Simulation summary

Formula; Symmetry; Theory; Result
Mg2Zn3O5; Imm2; PBEsol+U; unit-cell volume (20 atoms) 222.8 Å³
Ta4GeC3; P-43m; PBEsol; unit cell volume (Z = 1) 127.5 Å³
Sc2PdIn; Fm-3m; r2SCAN; "conventional cell volume 322.9 Å³; number of atoms in the cell 16; volume per atom 20.18 Å³"
InGaSc2O6; Cm; PBE; "volume of the conventional unit cell 263.0 Å³; number of formula units Z 2"
indium; I4/mmm; r2SCAN; "unit cell volume 53.27 Å³; number of atoms in the cell 2"
K4ZnP2; R-3m; r2SCAN+rVV10; "unit cell volume (hexagonal axes) 703.1 Å³; number of formula units Z 3"
ZrCuGa; P6_3/mmc; r2SCAN+SOC; "volume of the conventional unit cell 98.78 Å³; number of atoms in the cell 6"
CsK2NpCl6; P2_1/c; r2SCAN+U; unit cell volume (Z = 2) 715.6 Å³
HgSe; P3221; LDA; "unit-cell volume 145.8 Å³; number of atoms in the cell 6"
BiPoO4; Cc; r2SCAN; "volume of the conventional unit cell 712.3 Å³; number of atoms in the cell 48; volume per atom 14.84 Å³"
InGa3Al2N6; C2; HSE06; "volume of the conventional unit cell (Z = 2) 279.0 Å³; volume per atom 11.62 Å³"
L10 VRh; -; r2SCAN; "volume of the unit cell 26.79 Å³; number of formula units Z 1; volume per atom 13.39 Å³"
Li2BaS2; I4/mmm; r2SCAN+rVV10; "unit-cell volume 200.4 Å³; number of formula units Z 2"
CdZnTe2; P-4m2; Stillinger-Weber (force field); "unit cell volume 124.2 Å³; number of formula units Z 1"
ZrSiGe; F222; PBEsol; "volume of the conventional unit cell (Z = 8) 405.8 Å³; volume per atom 16.91 Å³"
Mn4Ir6Ga3; I4/mmm; r2SCAN; "cell volume 366.3 Å³; number of atoms in the cell 26"